Formula	Space group	Functional	Cell volume V (Z = 1) [Å³]
Ni6Pd5Co	No. 25	MACE-MPA-0 (machine-learned potential)	155.8